Simulation summary

Ag3NpF8 (I4/mmm)
functional: r2SCAN meta-GGA
hull distance: 0.0 meV/atom
cohesive energy per atom: 4.07 eV/atom
density of states at the Fermi level: 0.60 per eV per atom
bare electronic specific heat coefficient γ: 17.0 mJ/(mol K²)
crystallographic density D_x: 6.81 g/cm3
formation energy with SOC: -2.409 eV/atom

CaLaNi2Ga4 (Amm2)
functional: r2SCAN meta-GGA
hull distance: 34 meV/atom
cohesive energy per atom: 3.92 eV/atom
density of states at the Fermi level: 0.52 per eV per atom
bare electronic specific heat coefficient γ: 9.76 mJ/(mol K²)
crystallographic density D_x: 6.37 g/cm3

Sr2NiGa (R3m)
functional: r2SCAN+rVV10
hull distance: 28 meV/atom
cohesive energy per atom: 3.23 eV/atom
density of states at the Fermi level: 0.88 per eV per atom
bare electronic specific heat coefficient γ: 8.28 mJ/(mol K²)
crystallographic density D_x: 4.02 g/cm3

Ca₂AgGa₃ (Fmmm, no. 69)
functional: r2SCAN meta-GGA
hull distance: 29 meV/atom
cohesive energy per atom: 3.10 eV/atom
density of states at the Fermi level: 0.41 per eV per atom
bare electronic specific heat coefficient γ: 5.88 mJ/(mol K²)
crystallographic density D_x: 5.03 g/cm3